HSE06 gives Al₆As₅Sb (Pm, no. 6) a calculated band gap of 1.6 eV.

evGW@r²SCAN predicts that Sr₅MgSe₆ (C2/m, no. 12) has a calculated band gap of 3.9 eV.